Computed values

Calculations on Sr2Ca3O5 (space group P-3m1) with r2SCAN yield a total magnetic moment of 0.00 μB per formula unit.

With r2SCAN+rVV10, we obtain for GaCrS2 (space group Cm) a total magnetic moment per formula unit of 0.00 μB.

Calculations on PbCr2O5 (space group P21/m) with HSEsol (remark: not the ground state) yield a net moment per formula unit of 0.00 μB.

With r2SCAN, we obtain for V16AsSe15 (space group Cm) a magnetic moment of 0.00 μB/formula unit.

Calculations on Co2Zn11 (space group I-43m) with r2SCAN yield a magnetic moment of 1.42 μB/formula unit.

With r2SCAN, we obtain for Tc2FeB2 (space group P4/mbm) a total magnetic moment per formula unit of 0.00 μB.

Calculations on K2AuP (space group Cmcm) with PBE yield a total spin moment of 0.00 μB per formula unit.

Calculations on ScCdSn (space group I4/mmm) with r2SCAN+rVV10 yield a magnetic moment of 0.00 μB per formula unit.

Calculations on Ta3Te5 (space group P21/m) with r2SCAN yield a total spin moment per formula unit of 0.00 μB.

Calculations on FePd3Cu (space group Cmcm) with HISS yield a net moment of 3.93 μB/formula unit.

Calculations on ZrNi3Ga2 (space group P63/mmc) with r2SCAN (remark: the magnetic order is undecided) yield a total magnetic moment of 0.00 μB/formula unit.

Calculations on HgCdAsBr (space group P2/m) with r2SCAN+rVV10 yield a magnetic moment per formula unit of 0.00 μB.

Calculations on Nb4C3 (space group R-3m) with r2SCAN yield a total spin moment of 0.00 μB per formula unit.

Calculations on NaAc2WO6 (space group R-3) with r2SCAN+U yield a net moment of 1.0 μB/formula unit.

With r2SCAN+SOC, we obtain for CoIn (space group Pm-3m) (remark: another spin order may be lower) a magnetic moment of 0.78 μB/formula unit.

Calculations on V6MnGa5 (space group Cmmm) with r2SCAN yield a net magnetic moment of 0.00 μB per formula unit.

With r2SCAN+D4, we obtain for Ti2AsTe2 (space group R-3m) a magnetic moment per formula unit of 0.00 μB.

With r2SCAN+rVV10, we obtain for Co(CN)3 (space group Fm-3m) a net magnetic moment of 0.00 μB/formula unit.

Calculations on Pt15AlSi24 (space group P3m1) with r2SCAN yield a magnetic moment of 0.00 μB per formula unit.

With r2SCAN, we obtain for HoPt4 (space group I4/m) (remark: 4f moments left out) a total spin moment of 0.00 μB per formula unit.

With r2SCAN, we obtain for PrNiIn4 (space group Cmcm) (remark: 4f moments left out) a magnetic moment of 0.00 μB per formula unit.

With r2SCAN, we obtain for Hf7TeO16 (space group P1) a magnetic moment per formula unit of 0.00 μB.

Calculations on OsBe2B3 (space group R3m) with r2SCAN yield a net magnetic moment of 0.00 μB per formula unit.

Calculations on TlOCN (space group Ima2) with rev-vdW-DF2 yield a total spin moment of 0.00 μB per formula unit.

Calculations on CrAlF6 (space group R-3) with r2SCAN+rVV10 yield a total magnetic moment of 3.00 μB per formula unit.

Calculations on Sc4Ga4O11 (space group P1) with r2SCAN yield a total magnetic moment of 0.00 μB per formula unit.

With r2SCAN+U, we obtain for AgMnF6 (space group P-1) a magnetic moment of 2.0 μB/formula unit.

With HSE06, we obtain for Nb4Mn6SiGe (space group P-3m1) (remark: another spin order may be lower) a magnetic moment of 19.22 μB/formula unit.

Calculations on Ni3AgCu2 (space group P3m1) with PBEsol (remark: another spin order may be lower) yield a total magnetic moment per formula unit of 1.14 μB.

Calculations on Cs2GeTe3 (space group C2/m) with r2SCAN+rVV10 yield a net magnetic moment of 0.00 μB/formula unit.

With r2SCAN, we obtain for DyHfGa6 (space group Fm-3m) (remark: 4f moments left out) a total spin moment per formula unit of 0.00 μB.

Calculations on MoReSe4 (space group P-6m2) with PBE (remark: doubtful: the smearing may have much effect on the result) yield a total magnetization per formula unit of 0.06 μ_B.